Crystal  Space group  Theory  Result
Fe2VW  No. 123  r²SCAN  3d orbital population per V atom (occupied states) 3.9; mean energy of the filled vanadium 3d states measured from the Fermi level -2.23 eV; 5d orbital population per W atom (occupied states) 5.1; mean energy of the filled tungsten 5d states measured from the Fermi level -2.68 eV; 3d orbital population per Fe atom (occupied states) 6.7; mean energy of the filled iron 3d states measured from the Fermi level -2.80 eV
HfIrNi4  No. 216  r²SCAN  5d orbital population per Hf atom (occupied states) 3.2; mean energy of the filled hafnium 5d states measured from the Fermi level -2.99 eV; 3d orbital population per Ni atom (occupied states) 8.8; mean energy of the filled nickel 3d states measured from the Fermi level -2.06 eV; 5d orbital population per Ir atom (occupied states) 8.1; mean energy of the filled iridium 5d states measured from the Fermi level -2.79 eV
Ag2Mg4Ni  No. 166  r²SCAN  3d orbital population per Ni atom (occupied states) 9.1; mean energy of the filled nickel 3d states measured from the Fermi level -1.34 eV; 4d orbital population per Ag atom (occupied states) 9.9; mean energy of the filled silver 4d states measured from the Fermi level -5.48 eV
Yb3Rh3Ga8  Immm  r²SCAN  5d orbital population per Yb atom (occupied states) 1.9; mean energy of the filled ytterbium 5d states measured from the Fermi level -3.59 eV; 4f orbital population per Yb atom (occupied states) 13.7; mean energy of the filled ytterbium 4f states measured from the Fermi level -0.33 eV; 4d orbital population per Rh atom (occupied states) 8.3; mean energy of the filled rhodium 4d states measured from the Fermi level -2.52 eV
Y2AlSn2  Immm  r²SCAN  5p orbital population per Sn atom (occupied states) 2.9; mean energy of the filled tin 5p states measured from the Fermi level -2.64 eV
CuGeSiTi  No. 129  r²SCAN  3d orbital population per Ti atom (occupied states) 3.1; mean energy of the filled titanium 3d states measured from the Fermi level -1.82 eV; 3d orbital population per Cu atom (occupied states) 9.7; mean energy of the filled copper 3d states measured from the Fermi level -3.41 eV; 4s orbital population per Ge atom (occupied states) 1.5; mean energy of the filled germanium 4s states measured from the Fermi level -8.94 eV
CaRu2Y3  No. 123  r²SCAN  4d orbital population per Y atom (occupied states) 2.0; mean energy of the filled yttrium 4d states measured from the Fermi level -1.69 eV; 4d orbital population per Ru atom (occupied states) 7.5; mean energy of the filled ruthenium 4d states measured from the Fermi level -1.67 eV
K3PbPu3S8  R-3m  r2SCAN+rVV10  3p orbital population per K atom (occupied states) 6.0; mean energy of the filled potassium 3p states measured from the Fermi level -13.96 eV; 6s orbital population per Pb atom (occupied states) 1.9; mean energy of the filled lead 6s states measured from the Fermi level -6.49 eV; 6p orbital population per Pb atom (occupied states) 1.5; 6d orbital population per Pu atom (occupied states) 2.2
C19H14Cl2N2O  No. 2  r2SCAN+rVV10  2p orbital population per C atom (occupied states) 2.7; centre of gravity of the occupied C 2p states with respect to the top of the valence band -5.39 eV; 1s orbital population per H atom (occupied states) 0.6; centre of gravity of the occupied H 1s states with respect to the top of the valence band -6.57 eV; 2p orbital population per O atom (occupied states) 4.6; centre of gravity of the occupied O 2p states with respect to the top of the valence band -5.46 eV
K2O6PaPu  No. 123  r2SCAN+U  6d orbital population per Pu atom (occupied states) 1.5; centre of gravity of the occupied Pu 6d states with respect to the top of the valence band -2.83 eV; 5f orbital population per Pu atom (occupied states) 4.6; centre of gravity of the occupied Pu 5f states with respect to the top of the valence band -1.63 eV; 2p orbital population per O atom (occupied states) 4.7; centre of gravity of the occupied O 2p states with respect to the top of the valence band -1.99 eV
ordered Mo2Sn0.5Ge0.5C  No. 187  r²SCAN  4d orbital population per Mo atom (occupied states) 5.2; mean energy of the filled molybdenum 4d states measured from the Fermi level -3.55 eV; 5s orbital population per Sn atom (occupied states) 1.4; mean energy of the filled tin 5s states measured from the Fermi level -8.03 eV; 5p orbital population per Sn atom (occupied states) 2.6; mean energy of the filled tin 5p states measured from the Fermi level -4.05 eV
LiLaSn2  Cmcm  r²SCAN  5p orbital population per Sn atom (occupied states) 2.9; mean energy of the filled tin 5p states measured from the Fermi level -2.51 eV
Cs2RbCoCl6  Fm-3m  r2SCAN+U+rVV10  5p orbital population per Cs atom (occupied states) 6.0; centre of gravity of the occupied Cs 5p states with respect to the top of the valence band -6.17 eV; 4p orbital population per Rb atom (occupied states) 6.0; centre of gravity of the occupied Rb 4p states with respect to the top of the valence band -8.86 eV; 3d orbital population per Co atom (occupied states) 7.4; centre of gravity of the occupied Co 3d states with respect to the top of the valence band -1.93 eV
NbSiO4  I41/amd  r²SCAN  4d orbital population per Nb atom (occupied states) 2.7; centre of gravity of the occupied Nb 4d states with respect to the top of the valence band -5.47 eV; 3p orbital population per Si atom (occupied states) 0.8; centre of gravity of the occupied Si 3p states with respect to the top of the valence band -7.93 eV; 2p orbital population per O atom (occupied states) 5.0; centre of gravity of the occupied O 2p states with respect to the top of the valence band -6.49 eV
Ag3Pd4Zn2  No. 12  r²SCAN  4d orbital population per Pd atom (occupied states) 9.5; mean energy of the filled palladium 4d states measured from the Fermi level -2.56 eV; 4d orbital population per Ag atom (occupied states) 9.8; mean energy of the filled silver 4d states measured from the Fermi level -4.82 eV; 3d orbital population per Zn atom (occupied states) 10; mean energy of the filled zinc 3d states measured from the Fermi level -7.28 eV